Computed values

Compound & Space group & Method & Result \\
\hline
PtW$_8$ & I4/mmm, no. 139 & r²SCAN & unit cell volume (18 atoms) 286.5 Å³; volume per atom 15.92 Å³ \\
NiInSb & F$\bar{4}$3m, no. 216 & HSE06 & unit cell volume 237.8 Å³; number of atoms in the cell 12; volume per atom 19.82 Å³ \\
Pt$_2$Y$_5$ & C2/c, no. 15 & r²SCAN & unit cell volume 764.4 Å³; number of atoms in the cell 28 \\
InAg$_2$Ba$_2$ & Immm, no. 71 & HSE06 & unit cell volume 324.2 Å³; number of atoms in the cell 10 \\
strontium indium oxide & Ama2, no. 40 & HSE06 & unit cell volume (Z = 4) 497.4 Å³ \\
ZrMgSb & P4/nmm, no. 129 & r²SCAN & unit cell volume 139.7 Å³; number of formula units Z 2 \\
CuPt$_5$P & P4/mmm, no. 123 & LDA & unit cell volume 100.9 Å³; number of atoms in the cell 7 \\
FeSc$_3$Y$_3$P$_2$ & Amm2, no. 38 & r²SCAN & unit cell volume (18 atoms) 380.5 Å³; volume per atom 21.14 Å³ \\
HfSc$_2$Te$_4$ & Cmmm, no. 65 & PBEsol & unit cell volume 373.5 Å³; number of formula units Z 2 \\
Ru$_4$Cu$_3$O$_{12}$ & Im$\bar{3}$, no. 204 & r²SCAN+U & unit cell volume (38 atoms) 398.2 Å³ \\
GaV$_6$Ti & Amm2, no. 38 & PBEsol & unit cell volume 216.2 Å³; number of atoms in the cell 16 \\
Ga$_4$BN$_4$Sb & R3m, no. 160 & MACE-MPA-0 (machine-learned potential) & unit cell volume (hexagonal axes) 401.6 Å³; number of atoms in the cell 30 \\